DFT results

RuV5 (space group P4/mmm, #123)
functional: DFT-PBEsol
unit cell volume (6 atoms): 77.98 Å³
volume per atom: 13.00 Å³

SnZnHg2S4 (space group P-42m)
functional: rev-vdW-DF2
unit cell volume: 209.1 Å³
number of formula units Z: 1

SnS (tin monosulfide) (space group Cmc21, #36)
functional: r2SCAN+rVV10
unit cell volume (8 atoms): 197.4 Å³

ZnPb6Se7 (space group I4/mmm, #139)
functional: SevenNet-0 (machine-learned potential)
unit cell volume: 814.6 Å³
number of atoms in the cell: 28

InSnO3F (space group Amm2)
functional: r2SCAN+rVV10
unit cell volume: 153.6 Å³
number of atoms in the cell: 12

Ti2TaIr (space group P42/mmc)
functional: r2SCAN+rVV10+SOC
unit cell volume: 127.3 Å³
number of atoms in the cell: 8
volume per atom: 15.92 Å³

SnCdAg2Se3Te (space group Cm, #8)
functional: MACE-MPA-0+D3(BJ) (machine-learned potential)
unit cell volume: 463.7 Å³
number of atoms in the cell: 16

PtCoFe2 (space group Cmcm, #63)
functional: SevenNet-l3i5 (machine-learned potential)
remark: doubtful: it relaxed to a cell whose proportions differ from the given one's by over 8%
unit cell volume: 198.4 Å³
number of atoms in the cell: 16

CoF2 (cobalt(II) fluoride) (space group P42/mnm, #136)
functional: r2SCAN+U
unit cell volume: 70.20 Å³
number of formula units Z: 2
volume per atom: 11.70 Å³

Mo5Ge3 (space group I4/mcm, #140)
functional: DFT-PBE
unit cell volume: 488.6 Å³
number of formula units Z: 4

ZnRbP (space group P-6m2, #187)
functional: optB88-vdW
unit cell volume: 78.57 Å³
number of atoms in the cell: 3
volume per atom: 26.19 Å³

SnBaTe2 (space group P21/c, #14)
functional: r2SCAN+rVV10
unit cell volume: 596.8 Å³
number of formula units Z: 4
volume per atom: 37.30 Å³

ScBr2I (space group P63/mmc, #194)
functional: DFT-r2SCAN
unit cell volume: 262.8 Å³
number of atoms in the cell: 8

MnCaLiH8 (space group I-4, #82)
functional: DFT-r2SCAN
unit cell volume (Z = 2): 183.3 Å³

CaAs (space group P-62m, #189)
functional: DFT (LDA)
unit cell volume (Z = 6): 296.8 Å³

Ni5CoFe (space group R3m, #160)
functional: DFT-r2SCAN
unit cell volume (hexagonal axes): 225.0 Å³
number of formula units Z: 3